Simulation summary

Formula  Space group  expt.  Method  Remark  Result
NbNi3Se5  P21/m  -  r2SCAN+rVV10  -  maximum local magnetic moment 0.66 μB; net magnetization 0.00 T; unsigned degree of spin polarisation at EF 0.00 %; FM stabilisation energy against the most favourable competing order -13 meV per magnetic atom
NbCr2Y4SbO14  C2/m  -  r2SCAN+U  the magnetic order is undecided  maximum local magnetic moment 2.41 μB; FM stabilisation energy against the most favourable competing order 0.0 meV per magnetic atom
AuAgTi6  Pm-3  -  r2SCAN  -  maximum local magnetic moment 0.35 μB; net magnetization 0.00 T; unsigned degree of spin polarisation at EF 0.00 %; FM stabilisation energy against the most favourable competing order -6 meV per magnetic atom
Cu25Ni5Mn6  P4/mmm  -  r2SCAN  -  maximum local magnetic moment 3.79 μB; net magnetization 0.00 T; unsigned degree of spin polarisation at EF 0.00 %; FM stabilisation energy against the most favourable competing order -49 meV per magnetic atom
RuYCaSrO6  Pc  -  r2SCAN  -  maximum local magnetic moment 1.60 μB; net magnetization 0.00 T; FM stabilisation energy against the most favourable competing order -29 meV per magnetic atom
Ti2HgOTe2  P4/mmm  -  r2SCAN  -  maximum local magnetic moment 0.48 μB; net magnetization 0.00 T; unsigned degree of spin polarisation at EF 0.00 %; FM stabilisation energy against the most favourable competing order -24 meV per magnetic atom
MoAlGa6In8F32  P2/m  -  r2SCAN  the magnetic order is undecided  maximum local magnetic moment 1.70 μB; net magnetization 0.05 T; FM stabilisation energy against the most favourable competing order 0.0 meV per magnetic atom
Fe2TaAs3  P6_3/mmc  -  r2SCAN+rVV10  -  maximum local magnetic moment 2.45 μB; net magnetization 0.00 T; unsigned degree of spin polarisation at EF 0.00 %; FM stabilisation energy against the most favourable competing order -113 meV per magnetic atom
Ga4PdMn  I4/mmm  -  r2SCAN  -  maximum local magnetic moment 2.72 μB; net magnetization 0.00 T; unsigned degree of spin polarisation at EF 0.00 %; FM stabilisation energy against the most favourable competing order -203 meV per magnetic atom
Fe2W  I4/mmm  -  r2SCAN  -  maximum local magnetic moment 2.41 μB; net magnetization 1.25 T; unsigned degree of spin polarisation at EF 24 %; FM stabilisation energy against the most favourable competing order 64 meV per magnetic atom
OsMgF6  R-3  -  r2SCAN  the magnetic order is undecided  maximum local magnetic moment 1.03 μB; net magnetization 0.23 T; FM stabilisation energy against the most favourable competing order 0.0 meV per magnetic atom
Ga3Ni8LiO16  P-4m2  -  r2SCAN  the magnetic order is undecided  maximum local magnetic moment 1.29 μB; net magnetization 0.09 T; unsigned degree of spin polarisation at EF 93 %; FM stabilisation energy against the most favourable competing order -1 meV per magnetic atom
NbTi2Si  P4_2/n  -  r2SCAN  -  maximum local magnetic moment 0.51 μB; net magnetization 0.00 T; unsigned degree of spin polarisation at EF 0.00 %; FM stabilisation energy against the most favourable competing order -17 meV per magnetic atom
In5Co2Zr2Hf2  P2/m  -  r2SCAN  -  maximum local magnetic moment 1.01 μB; net magnetization 0.00 T; unsigned degree of spin polarisation at EF 0.00 %; FM stabilisation energy against the most favourable competing order -32 meV per magnetic atom
LiEu2YS4  Pnma  -  r2SCAN  the magnetic order is undecided  maximum local magnetic moment 6.74 μB; net magnetization 0.86 T; unsigned degree of spin polarisation at EF 92 %; FM stabilisation energy against the most favourable competing order 3 meV per magnetic atom
SnCrSeO4  P1  -  r2SCAN+U+rVV10  -  maximum local magnetic moment 2.40 μB; net magnetization 0.00 T; FM stabilisation energy against the most favourable competing order -56 meV per magnetic atom
G-phase Fe16Ta6Si7  Fm-3m  -  r2SCAN  -  maximum local magnetic moment 2.29 μB; net magnetization 0.00 T; unsigned degree of spin polarisation at EF 0.00 %; FM stabilisation energy against the most favourable competing order -36 meV per magnetic atom
IrRhPtBiO6  C2  -  r2SCAN  -  maximum local magnetic moment 0.38 μB; net magnetization 0.00 T; FM stabilisation energy against the most favourable competing order -61 meV per magnetic atom
Ga5CrNb12C6  Cm  -  r2SCAN  -  maximum local magnetic moment 1.99 μB; net magnetization 0.00 T; unsigned degree of spin polarisation at EF 0.00 %; FM stabilisation energy against the most favourable competing order -17 meV per magnetic atom
CrMnN2  P4/mmm  -  r2SCAN  -  maximum local magnetic moment 3.33 μB; net magnetization 0.00 T; unsigned degree of spin polarisation at EF 0.00 %; FM stabilisation energy against the most favourable competing order -133 meV per magnetic atom
Pt2FeN  P4/nmm  -  r2SCAN  -  maximum local magnetic moment 3.09 μB; net magnetization 0.00 T; unsigned degree of spin polarisation at EF 0.00 %; FM stabilisation energy against the most favourable competing order -19.1 meV per magnetic atom
ordered KCrTe1.75Se0.25  R3m  -  HSE06  -  maximum local magnetic moment 3.48 μB; net magnetization 0.31 T
Fe3GaN4  I-42m  -  r2SCAN  -  maximum local magnetic moment 3.27 μB; net magnetization 0.00 T
TiMnCaSrO6  Pma2  -  r2SCAN+U  -  maximum local magnetic moment 2.53 μB; net magnetization 0.00 T; FM stabilisation energy against the most favourable competing order -24 meV per magnetic atom
FeAlB2O6  R32  -  r2SCAN+U  -  maximum local magnetic moment 4.05 μB; net magnetization 0.00 T; FM stabilisation energy against the most favourable competing order -63 meV per magnetic atom
SnLa4Sb2  I-42d  -  r2SCAN  the magnetic order is undecided  maximum local magnetic moment 0.16 μB; net magnetization 0.08 T; unsigned degree of spin polarisation at EF 15 %; FM stabilisation energy against the most favourable competing order 1 meV per magnetic atom
WZn8Mg18O27  R-3m  -  r2SCAN  the magnetic order is undecided  maximum local magnetic moment 1.47 μB; net magnetization 0.07 T; unsigned degree of spin polarisation at EF 2 %; FM stabilisation energy against the most favourable competing order 0.0 meV per magnetic atom
Heusler MnCo2Si  -  ordered moment 3.57 μB (Heusler, for Mn), saturation magnetisation 1.27 T (full Heusler)  r2SCAN  -  maximum local magnetic moment 3.08 μB; net magnetization 1.34 T; unsigned degree of spin polarisation at EF 100 %; FM stabilisation energy against the most favourable competing order 182 meV per magnetic atom
Ta4Sn2MnLi2S9  R3m  -  r2SCAN+rVV10  -  maximum local magnetic moment 3.84 μB; net magnetization 0.00 T; unsigned degree of spin polarisation at EF 0.00 %; FM stabilisation energy against the most favourable competing order -298 meV per magnetic atom
URb2Br6  P2_1/c  -  HSEsol  the magnetic order is undecided  maximum local magnetic moment 1.92 μB; net magnetization 0.07 T
La5Si3  P6_3/mcm  -  r2SCAN  -  maximum local magnetic moment 0.21 μB; net magnetization 0.12 T; unsigned degree of spin polarisation at EF 34 %; FM stabilisation energy against the most favourable competing order 14 meV per magnetic atom
FeNiSmCaO6  R3  -  r2SCAN+U  4f moments left out  maximum local magnetic moment 3.21 μB; net magnetization 0.54 T; unsigned degree of spin polarisation at EF 100 %; FM stabilisation energy against the most favourable competing order 28 meV per magnetic atom